First-principles data

Li3Sc3RhO8 (R-3m) by r²SCAN -> total spin moment per formula unit 0.00 μB
Y2CuO2Br3 (P21/m) by r2SCAN+rVV10 -> total spin moment per formula unit 0.00 μB
MnPt5 (P-62m) by r²SCAN -> total spin moment per formula unit 0.00 μB
Sc2InC MAX phase by r²SCAN -> total spin moment per formula unit 0.00 μB
Ca2FeReO6 (P21/c) by vdW-DF2 -> total spin moment per formula unit 1.0 μB
NiAl31O48 (P1) by r²SCAN -> total spin moment per formula unit 1.00 μB
CuAlOTe (P4/nmm) by HSE06 -> total spin moment per formula unit 0.00 μB
HgTi3N2 (P63/mmc) by PBEsol -> total spin moment per formula unit 0.00 μB